First-principles data

r2SCAN with HSE06 band edges run on Wadsley–Roth Nb9O21(PO4) (I-4), F_O, 8g (0.18, 0.78, 0.02) (remark: further charges may be stable; By its imaginary polar vibration the perfect crystal would distort at 0 K, and these numbers are for the undistorted form) finished: charge-state transition level (0/1+) referenced to the VBM = 3.69 eV, charge-state transition level (0/1+) under the CBM = 0.00 eV